Simulation summary

| formula | symmetry | case | theory | linear specific heat coefficient γ [mJ/(mol K²)] | observed |
|---|---|---|---|---|---|
| ZrVNi<sub>2</sub>Ge<sub>4</sub> | No. 99 | on the lattice of ZrTiNi2Ge4 | PBEsol+DMFT | 27.648 | - |
| RuPt<sub>2</sub>AgCu<sub>4</sub> | No. 166 | +0.5% biaxial strain in the (11-20) plane | PBEsol+DMFT | 30.688 | - |
| V<sub>6</sub>N | No. 162 | on the lattice of Ti6N | PBEsol+DMFT | 49.609 | - |
| Sc<sub>2</sub>Co<sub>3</sub>Ga | No. 166 | -0.5% uniaxial strain along [1-100] | PBEsol+DMFT | 19.668 | - |
| vanadium dioxide(R) (VO2) | - | - | PBEsol+DMFT | 21.099 | - |
| Ti<sub>2</sub>HfSn | No. 63 | - | PBEsol+DMFT | 7.468 | - |
| Ni<sub>2</sub>SeTe<sub>2</sub> | No. 2 | - | PBEsol+DMFT | 8.180 | - |
| Ti<sub>3</sub>IrCo<sub>2</sub> | No. 164 | (10-10) facet, 3.7 Å film | PBEsol+DMFT | 18.450 | - |
| NbCoC<sub>2</sub> | No. 123 | - | PBEsol+DMFT | 6.452 | - |
| ScTi<sub>2</sub>Mn<sub>3</sub> | No. 123 | - | PBEsol+DMFT | 45.366 | - |
| AuPd<sub>2</sub> | No. 71 | on the lattice of AuAg2 | PBEsol+DMFT | 12.351 | - |
| BaMnAl<sub>3</sub> | No. 221 | - | PBEsol+DMFT | 4.685 | - |
| CoNiCu | No. 156 | - | PBEsol+DMFT | 48.81 | - |
| CoNi3 | C2/m | - | PBEsol+DMFT | 66.32 | - |
| VNiCoGa | No. 216 | - | PBEsol+DMFT | 28.036 | - |
| MoPt12 | Im-3 | - | PBEsol+DMFT | 35.33 | - |
| Ir<sub>12</sub>CoNi<sub>2</sub> | No. 87 | - | PBEsol+DMFT | 58.71 | - |
| CrRh<sub>2</sub> | No. 189 | - | PBEsol+DMFT | 11.547 | - |
| CaFe2Si2 | I4/mmm | -3% uniaxial strain along [001], other dimensions held | PBEsol+DMFT | 15.355 | - |
| TaIrCoZn | No. 216 | - | PBEsol+DMFT | 18.220 | - |
| WNi<sub>7</sub> | No. 187 | - | PBEsol+DMFT | 21.624 | - |
| NiPt | No. 51 | at 3 GPa | PBEsol+DMFT | 17.034 | Pt0.5Ni0.5 (alloy, disordered fcc, Fm-3m) at ambient pressure: Sommerfeld coefficient 12.81 mJ/(mol K²) (polycrystal, disordered, low-temperature specific heat) |
| FeAlGe | No. 129 | +6.75% shear strain between [110] and [001] | PBEsol+DMFT | 4.863 | - |
| Ir<sub>2</sub>CoAl<sub>4</sub> | No. 166 | - | PBEsol+DMFT | 11.564 | - |
| V<sub>2</sub>AuS<sub>4</sub> | No. 44 | - | PBEsol+DMFT | 18.410 | - |
| FeCoS<sub>2</sub> | No. 115 | - | PBEsol+DMFT | 5.908 | - |
| CoNi2Al2 | R-3m | (10-11) surface, 9.1 Å film | PBEsol+DMFT | 19.765 | - |
| MoVB4 | P6/mmm | - | PBEsol+DMFT | 7.002 | - |
| YNi<sub>2</sub>Si<sub>2</sub> | No. 139 | -2% biaxial strain in the (110) plane | PBEsol+DMFT | 7.730 | - |
| NiB4 | R-3m | +1% biaxial strain in the (0001) plane | PBEsol+DMFT | 2.005 | - |
| Ta<sub>2</sub>W<sub>4</sub>Mo | No. 166 | - | PBEsol+DMFT | 6.685 | - |
| Cr<sub>4</sub>PtPdNi<sub>2</sub> | No. 65 | at 10 GPa | PBEsol+DMFT | 30.904 | - |